First-principles data

Calculations on tetragonal Fe2B with r2SCAN meta-GGA yield a unit cell volume (Z = 4) of 109.7 Å³.

With r2SCAN meta-GGA, we obtain for rhombohedral magnesium aluminum niobium oxide Mg2AlNbO6 (No. 146) a cell volume (hexagonal axes) of 301.7 Å³, a number of atoms in the cell of 30 and a volume per atom of 10.06 Å³.

Calculations on BiGa7Rh8F48 (R-3) with r2SCAN0 yield a conventional cell volume (hexagonal axes) of 2279 Å³, a number of atoms in the cell of 192 and a volume per atom of 11.87 Å³.

With PET-OMat-S (machine-learned potential), we obtain for hexagonal intermetallic LaDyNi4Ga2 (No. 187) a volume of the conventional unit cell (8 atoms) of 138.8 Å³.

With r2SCAN meta-GGA, we obtain for Ta3AlC2 (P63/mmc) a conventional cell volume of 158.4 Å³ and a number of atoms in the cell of 12.

With r2SCAN meta-GGA, we obtain for hexagonal lead fluoride PbF2 (No. 186) a unit cell volume of 100.7 Å³ and a number of formula units Z of 2.

Calculations on 2H-SiC (P63mc) with DFT (PBE) yield a volume of the unit cell of 42.01 Å³ and a number of atoms in the cell of 4.

Calculations on BeF2 (Fd-3m) with r2SCAN meta-GGA yield a cell volume V (24 atoms) of 361.9 Å³.

With DFT (PBE), we obtain for orthorhombic tantalum ruthenium boride Ta4RuB4 (No. 71) a conventional cell volume of 209.9 Å³ and a number of formula units Z of 2.

With r2SCAN+rVV10, we obtain for triclinic NaHS4 (No. 2) a conventional cell volume (12 atoms) of 248.6 Å³.

Calculations on Sr2ZnSb2 (Cmc21) with r2SCAN meta-GGA yield a volume of the unit cell (Z = 4) of 647.2 Å³.

With r2SCAN meta-GGA, we obtain for HgPbF6 (R-3) (remark: doubtful: two programs disagree under PBEsol) a volume of the conventional unit cell (hexagonal axes, 24 atoms) of 383.8 Å³.

With r2SCAN+U, we obtain for Ba2MnNbO6 (C2/c) a volume of the unit cell of 537.6 Å³ and a number of formula units Z of 4.

Calculations on tetragonal strontium palladium arsenide SrPd3As (No. 99) with r2SCAN meta-GGA yield a unit cell volume (5 atoms) of 99.75 Å³ and a volume per atom of 19.95 Å³.

With SevenNet-0 (machine-learned potential), we obtain for scheelite-type ScVO4 (I41/a) a unit cell volume of 259.9 Å³ and a number of formula units Z of 4.

Calculations on Y4NiGa3 (Imm2) with DFT (PBEsol) yield a unit cell volume (16 atoms) of 355.8 Å³.